DFT results

[PBE] Sr2TiRuO6 in P4/mmm (remark: other calculations of this phase find no net moment): total spin moment = 0.71 μB/formula unit
[r²SCAN+rVV10] RbSbSe2 in C2/c: total spin moment = 0.00 μB/formula unit
[PBE+U] Ag4CrO4 in Cmcm (remark: another spin order may be lower): total spin moment = 1.75 μB/formula unit
[PBE] Au5Sb3Y4 in Amm2, No. 38: total spin moment = 0.00 μB/formula unit
[PBE] bismuth(III) telluride in Pnma, No. 62: total spin moment = 0.00 μB/formula unit
[r2SCAN] N3Nb3Sc in Pm-3m, No. 221: total spin moment = 0.00 μB/formula unit
[r2SCAN] Sc4ZnZr in P4/mmm, No. 123: total spin moment = 0.00 μB/formula unit
[PBE+U] V2Cr2O5F7 in C2 (remark: another spin order may be lower): total spin moment = 5.01 μB/formula unit